Q: What does r²SCAN give for rock-salt HfN [#225]?
A: The r²SCAN fraction of the positive part of CTE(300 K) compensated by modes with γ_i < 0 is 0.00 % and the fully quasi-harmonic mean linear thermal expansivity at T = 300 K computed with r2SCAN is 7.1 10⁻⁶/K.
In experiments on HfN (Fm-3m), the linear thermal expansion coefficient is 6.9 10⁻⁶/K (fcc).

Q: What does r²SCAN give for Nb9Co4Ge [I4/mcm]?
A: The r²SCAN fraction of the positive part of CTE(300 K) compensated by modes with γ_i < 0 is 0.00 % and the fully quasi-harmonic mean linear thermal expansivity at T = 300 K computed with r2SCAN is 7.9 10⁻⁶/K.

Q: What does r²SCAN give for MnP-type PdSi [Pnma]?
A: The r²SCAN fraction of the positive part of CTE(300 K) compensated by modes with γ_i < 0 is 0.00 %, the fully quasi-harmonic mean linear thermal expansivity at T = 300 K computed with r2SCAN is 10.8 10⁻⁶/K and the Young's modulus times the square of the r2SCAN mean linear thermal expansion coefficient at 300 K is 18.3 J/(m³ K²).
When it is measured, the linear thermal expansion coefficient is 16 10⁻⁶/K.